| formula | space group | functional | result |
|---|---|---|---|
| TeSe2 | R-3m | r²SCAN+rVV10 and r²SCAN | mean electronic permittivity 15.93 |
| ZnCu2GeSe2S2 | Fmm2 | DFT-r2SCAN | mean electronic permittivity 9.71 |
| AuRb4ICl2 | P2/m | DFT-r2SCAN | mean electronic permittivity 2.70; mean static permittivity 5.1; mean polar phonon 16 meV; mean phonon 9 meV |